compound & space group & functional & result \\
\hline
Bi1 Br2 Cr1 S2 & Pmm2 & rev-vdW-DF2 & volume of the unit cell (6 atoms) 160.3 Å³; volume per atom 26.71 Å³ \\
cubic perovskite BaRuO3 & Pm-3m & LDA & volume of the unit cell 60.88 Å³; number of formula units Z 1; volume per atom 12.18 Å³ \\
F1 K1 Ni2 Si2 & I4/mmm & r2SCAN & volume of the unit cell 195.6 Å³; number of formula units Z 2 \\
Cu2 Ge1 S3 & Imm2 & PET-OMAD-S (machine-learned potential) & volume of the unit cell (12 atoms) 215.1 Å³; volume per atom 17.93 Å³ \\
Ba3 O9 Ti2 Zr1 & P-3m1 & PBEsol & volume of the unit cell (Z = 1) 198.5 Å³ \\
BaLaPt2Sb2 & P-3m1 & r²SCAN+rVV10 & volume of the unit cell 164.2 Å³; number of atoms in the cell 6; volume per atom 27.36 Å³ \\
Ge5 S1 Se4 & C2/m & r²SCAN+rVV10 & volume of the unit cell 932.0 Å³; number of formula units Z 4 \\
chalcopyrite MgSnAs2 & - & vdW-DF2 & volume of the unit cell 488.0 Å³; number of atoms in the cell 16; volume per atom 30.50 Å³ \\
Hg4 S2 Se1 Te1 & I-4 & optB88-vdW & volume of the unit cell 480.2 Å³; number of formula units Z 2; volume per atom 30.01 Å³ \\
La1 Zn2 & P6/mmm & PBEsol & volume of the unit cell 64.44 Å³; number of formula units Z 1; volume per atom 21.48 Å³ \\
zinc-blende AlP & F-43m & PBE+D3(BJ) & volume of the unit cell (Z = 4) 163.6 Å³; volume per atom 20.45 Å³ \\
Cd1 Hg2 Te3 & Imm2 & Stillinger-Weber (force field) & volume of the unit cell (Z = 2) 405.5 Å³; volume per atom 33.79 Å³ \\
3R-WSe2 & R3m & rVV10 & volume of the unit cell (hexagonal axes) 192.4 Å³; number of formula units Z 3; volume per atom 21.38 Å³ \\
K1 Rh1 Se2 & R-3m & HSE06 & volume of the unit cell (hexagonal axes) 272.9 Å³; number of atoms in the cell 12 \\
As2 Au2 Cu1 K3 & C2/m & r2SCAN & volume of the unit cell 422.6 Å³; number of formula units Z 2 \\
Co2 La6 Sn1 & Immm & r2SCAN & volume of the unit cell (Z = 4) 1053 Å³; volume per atom 29.26 Å³ \\
Nb4 Rh6 Ta3 & R-3m & PBEsol & volume of the unit cell (hexagonal axes, 39 atoms) 616.2 Å³ \\
VNbC2 & P-6m2 & PET-OMat-S (machine-learned potential) & volume of the unit cell 48.67 Å³; number of atoms in the cell 4 \\
B1 Ga1 Sb2 & P-4m2 & LDA & volume of the unit cell 88.46 Å³; number of formula units Z 1 \\
FeAl2VO6 & R3 & r2SCAN & volume of the unit cell (hexagonal axes) 277.5 Å³; number of formula units Z 3 \\
Ag4 Mg1 S8 Si2 Zn1 & Amm2 & r2SCAN & volume of the unit cell (32 atoms) 677.2 Å³ \\
CdSiP2 & I-42d & SevenNet-l3i5 (machine-learned potential) & volume of the unit cell 347.3 Å³; number of formula units Z 4 \\
B6 La1 & Pm-3m & vdW-DF3-opt2 & volume of the unit cell 70.91 Å³; number of formula units Z 1; volume per atom 10.13 Å³ \\
cubic Sc2O3 & - & HSE06 & volume of the unit cell 948.8 Å³; number of formula units Z 16; volume per atom 11.86 Å³ \\
Mo1 Ti1 & Amm2 & EAM (force field) & volume of the unit cell (16 atoms) 265.2 Å³; volume per atom 16.58 Å³ \\
Au2 Cu1 Sc2 Zn1 & I4/mmm & r2SCAN & volume of the unit cell (Z = 4) 409.0 Å³ \\
rock-salt InN & Fm-3m & HSE06 & volume of the unit cell (8 atoms) 99.80 Å³; volume per atom 12.47 Å³ \\
Cs2Al2As2S & C2/m & PET-OMAD-S (machine-learned potential) & volume of the unit cell 401.6 Å³; number of formula units Z 2; volume per atom 28.68 Å³ \\
NbSi & Cmmm & PBEsol & volume of the unit cell (4 atoms) 61.72 Å³ \\
Cs1 Li4 O8 Rb3 Si2 & P1 & SevenNet-0+D3(BJ) (machine-learned potential) & volume of the unit cell 263.0 Å³; number of formula units Z 1 \\
C18H14N4OS & P21 & r²SCAN+rVV10 & volume of the unit cell (76 atoms) 757.7 Å³; volume per atom 9.970 Å³ \\
BaZnBO3F & P-6 & PBEsol & volume of the unit cell (Z = 1) 93.91 Å³ \\